Calculated properties

DFT (r2SCAN) run on Mg2PdAu2 (No. 12) finished: resistivity times mean free path along worst axis = 17.1 ×10⁻¹⁶ Ω m²
DFT (r2SCAN) run on YZrIr (No. 62) finished: elastic constant (C11) = 158 GPa, elastic constant (C12) = 81.2 GPa, elastic constant (C13) = 85.7 GPa, elastic constant (C22) = 165 GPa, elastic constant (C23) = 93.7 GPa, elastic constant (C33) = 144 GPa
hybrid DFT (HSE06) run on Cd2WMoN4 (No. 187) finished: calculated band gap = 0.00 eV
r2SCAN+rVV10 run on CsCeS2F (No. 11) finished: electrons per atom (filled shells, S 3p) = 4.6, band centre from the valence band top (filled shells, S 3p) = -0.86 eV, electrons per atom (filled shells, F 2p) = 5.5, band centre from the valence band top (filled shells, F 2p) = -3.84 eV
DFT (r2SCAN) run on La3Zn2Ge4 (C2/m) finished: electrons per atom (filled shells, Ge 4s) = 1.4, band centre from the Fermi level (filled shells, Ge 4s) = -9.02 eV, electrons per atom (filled shells, Ge 4p) = 3.1, band centre from the Fermi level (filled shells, Ge 4p) = -2.95 eV
DFT (r2SCAN) run on SrAl(PO4)2 (P-3m1) finished: permittivity at 633 nm (ε1) = 1.7, permittivity at 633 nm (ε2) = 0.61
hybrid DFT (HSE06) run on C12H9NO4 (No. 2) finished: calculated least direct gap = 3.87 eV, calculated band gap with spin-orbit coupling = 3.85 eV
r2SCAN, with independent particles run on SrLa3Te4 (No. 65) finished: film's extinction coefficient k at 193 nm = 2.01, film's refractive index n at 193 nm = 1.77, thickness for an optical density of 3 at 193 nm = 53 nm
DFT (r2SCAN) run on a-Zr0.1667Si0.1667O0.6667, H_i defect, site-averaged, E_F at the VBM, chemical potential referenced to molecular H2 (remark: the same calculation in HSE06 failed its lab check; a learned potential made the glass) finished: formation energy (charge +1) = -2.72 eV, formation energy (charge 0) = 1.12 eV, formation energy (charge -1) = 4.00 eV
DD-RSH-CAM run on LaCuOSe (No. 129), N_O defect finished: transition level above valence band (0/-1) = 0.04 eV, transition level below conduction band (0/-1) = 3.26 eV
r2SCAN+U+rVV10 run on CH10Cl3MnNO2 (P21/c) finished: elastic constant (C46) = -1.1 GPa
HSE06+SOC run on Sr2ZnGe2O7 (P-421m), electrons finished: Seebeck coefficient at 300 K (doping 1e+18 per cm³) = -376 μV/K, Seebeck coefficient at 300 K (doping 1e+19 per cm³) = -188 μV/K, Seebeck coefficient at 300 K (doping 1e+20 per cm³) = -56 μV/K
DFT (r2SCAN) run on NiIr5Ga4 (No. 123) finished: states at the Fermi level per eV per atom of its element (Ni 3d) = 1.02, states at the Fermi level per eV per atom of its element (Ir 5d) = 0.35, states at the Fermi level per eV per atom of its element (Ga 4s) = 0.029, states at the Fermi level per eV per atom of its element (Ga 4p) = 0.053
hybrid DFT (HSE06) run on InAlSb2 (No. 160), Sb_In defect finished: transition level above valence band (+2/+1) = 0.40 eV, transition level below conduction band (+2/+1) = 0.76 eV, transition level above valence band (+1/0) = 0.88 eV, transition level below conduction band (+1/0) = 0.28 eV
DD-r2SCANH run on CuBC4N4 (P-43m), Se substituting for N, 12.5% Se (remark: doubtful: the cells may differ in a second way, such as a distortion that only some of them made, so their differences needn't come from the stated change) finished: calculated widest gap near the Fermi level = 3.223 eV, calculated gap between filled and empty levels = 3.223 eV
r2SCAN+rVV10 run on amorphous TiO2/Y2O3-doped HfO2 (9.5 mol% TiO2 and 5.8 mol% Y2O3) (remark: a learned potential made the glass) finished: harmonic heat capacity (500 K) = 0.350 J/(g K), harmonic heat capacity (600 K) = 0.361 J/(g K)